1. monolayer GeH stacked on monolayer BiTeBr: HSE06 with r²SCAN's spin-orbit shift (remark: unreliable, as it has next to no gap) calculated band gap of the top layer 1.95 eV
2. monolayer BiOCl stacked on monolayer BiTeI: HSE06 with r²SCAN's spin-orbit shift calculated band gap of the top layer 3.51 eV